DFT results

crystal; space group; functional; volume of the unit cell [Å³]; number of atoms in the cell
MoW3Se8; P-6m2, hexagonal; LDA; 235.1; 12